DFT results

trigonal manganese ferrocyanide (Mn₂Fe(CN)₆) (P3̄1m) by DFT-r2SCAN => first moment of the normalized manganese partial phonon density of states 162 1/cm, first moment of the normalized iron partial phonon density of states 367 1/cm, first moment of the normalized carbon partial phonon density of states 744 1/cm, first moment of the normalized nitrogen partial phonon density of states 557 1/cm
orthorhombic CdK₂O₂ (Pbcn) by DFT-r2SCAN => first moment of the normalized potassium partial phonon density of states 133 1/cm, first moment of the normalized cadmium partial phonon density of states 121 1/cm, first moment of the normalized oxygen partial phonon density of states 309 1/cm
cubic cesium aluminate (CsAlO₂) (Fd3̄m) by DFT-r2SCAN => first moment of the normalized cesium partial phonon density of states 76 1/cm, first moment of the normalized aluminum partial phonon density of states 488 1/cm, first moment of the normalized oxygen partial phonon density of states 417 1/cm
monoclinic ZnY₂O₄ (C2/m) by DFT-r2SCAN => first moment of the normalized yttrium partial phonon density of states 198 1/cm, first moment of the normalized zinc partial phonon density of states 169 1/cm, first moment of the normalized oxygen partial phonon density of states 409 1/cm
tetragonal Au₂SrGe₂ (I4/mmm) by DFT-r2SCAN => first moment of the normalized strontium partial phonon density of states 106 1/cm, first moment of the normalized gold partial phonon density of states 60 1/cm, first moment of the normalized germanium partial phonon density of states 147 1/cm
Ti(AsO4)F (C2/c) by DFT-r2SCAN => first moment of the normalized titanium partial phonon density of states 321 1/cm, first moment of the normalized arsenic partial phonon density of states 327 1/cm, first moment of the normalized oxygen partial phonon density of states 464 1/cm, first moment of the normalized fluorine partial phonon density of states 305 1/cm
cubic CrKCs₂F₆ (Fm3̄m) by r2SCAN+U => first moment of the normalized cesium partial phonon density of states 64 1/cm, first moment of the normalized potassium partial phonon density of states 157 1/cm, first moment of the normalized chromium partial phonon density of states 338 1/cm, first moment of the normalized fluorine partial phonon density of states 260 1/cm
hexagonal Zn₂CuBa₂P₃ (P6₃/mmc) by DFT-r2SCAN => phonon band centre 160 1/cm, TD derived from the average phonon frequency 308 K, largest phonon band gap 0 1/cm, vibrational energy at 0 K 29.8 meV atom⁻¹, mass-specific isochoric heat capacity at 298 K 0.335 kJ/(kg K)
alpha-OsP4 (P21/c) by DFT-r2SCAN => first moment of the normalized osmium partial phonon density of states 159 1/cm, first moment of the normalized phosphorus partial phonon density of states 369 1/cm
orthorhombic WNbCa₂N₅ (Cmc2₁) by DFT-r2SCAN => first moment of the normalized calcium partial phonon density of states 209 1/cm, first moment of the normalized niobium partial phonon density of states 225 1/cm, first moment of the normalized tungsten partial phonon density of states 191 1/cm, first moment of the normalized nitrogen partial phonon density of states 508 1/cm
BaO2 (C2/c) by DFT-r2SCAN => first moment of the normalized barium partial phonon density of states 104 1/cm, first moment of the normalized oxygen partial phonon density of states 328 1/cm
orthorhombic ScYSe₃ (Pnma) by DFT-r2SCAN => first moment of the normalized yttrium partial phonon density of states 123 1/cm, first moment of the normalized scandium partial phonon density of states 205 1/cm, first moment of the normalized selenium partial phonon density of states 138 1/cm